r2SCAN predicts that the rhombohedral Zr$_2$MgN(11$\bar{2}$0) surface (R3m) (film 9.8 angstroms in thickness) has a mean distance to the nearest neighbour of 2.391 Å, a distance between the film's outermost nuclei of 8.189 Å and a shortest distance between two atoms of 2.069 Å.
PBEsol gives UGeSe (I4/mmm) (+1.5% uniaxial strain along [001], other dimensions held) a mean distance to the nearest neighbour of 2.824 Å, a shortest distance from Se to its first shell of neighbours of 2.855 Å and a longest distance from Se to its first shell of neighbours of 2.946 Å.
r2SCAN gives Mg3Y2Co2 (Cmmm) (+1.2% shear strain between [100] and [010]) a mean distance to the nearest neighbour of 2.725 Å, a shortest distance from Co to its first shell of neighbours of 2.215 Å and a longest distance from Co to its first shell of neighbours of 2.227 Å.
r2SCAN predicts that orthorhombic ordered In$_{0.25}$Ga$_{0.5}$Al$_{0.25}$As (Pmm2) (lattice fixed to that of InGa$_2$AlP$_4$) has a mean distance to the nearest neighbour of 2.393 Å and a mean distance from the As site to its 4 nearest neighbours of 2.414 Å.
r2SCAN predicts that the L12 Pd$_3$Fe(311) surface (Pm$\bar{3}$m) (film 5.8 angstroms in thickness) has a mean distance to the nearest neighbour of 2.550 Å, a distance between the film's outermost nuclei of 4.611 Å and a shortest distance between two atoms of 2.449 Å.
r2SCAN gives the rock-salt scandium monoselenide(110) surface (Fm$\bar{3}$m) (film 9.5 angstroms in thickness) a mean distance to the nearest neighbour of 2.646 Å, a distance between the film's outermost nuclei of 7.978 Å and a shortest distance between two atoms of 2.563 Å.
r2SCAN predicts that the (010) surface of Ge2Bi2Se5 (Cm) (11.5 Å film) has a mean distance to the nearest neighbour of 2.593 Å, a distance between the film's outermost nuclei of 8.918 Å and a shortest distance between two atoms of 2.523 Å.
PBEsol gives tetragonal Re$_3$Ge (I4/mmm) (lattice fixed to that of Mn$_3$Ge) a mean distance to the nearest neighbour of 2.533 Å and a mean distance from the Re site to its 12 nearest neighbours of 2.554 Å.
r2SCAN gives the hexagonal Ga$_3$PdLa$_3$Ge$_2$(10$\bar{1}$0) surface (P$\bar{6}$2m) (film 6.3 angstroms in thickness) a mean distance to the nearest neighbour of 2.743 Å, a distance between the film's outermost nuclei of 5.122 Å and a shortest distance between two atoms of 2.602 Å.
r2SCAN predicts that rhombohedral AgW$_6$Se$_8$ (R$\bar{3}$) (lattice fixed to that of Cr$_6$AgSe$_8$) has a mean distance to the nearest neighbour of 2.469 Å and a mean distance from the W site to its 9 nearest neighbours of 2.617 Å.
r2SCAN predicts that chalcopyrite cadmium germanium arsenide (+1.2% [001]/[110] shear strain) has a mean distance to the nearest neighbour of 2.493 Å, a shortest distance from Ge to its first shell of neighbours of 2.440 Å and a longest distance from Ge to its first shell of neighbours of 2.452 Å.
r2SCAN gives ZnTiO3 (P-1) (+2% biaxial strain in the (001) plane, other dimensions held) a mean distance to the nearest neighbour of 1.854 Å, a shortest distance from O to its first shell of neighbours of 1.764 Å and a longest distance from O to its first shell of neighbours of 2.263 Å.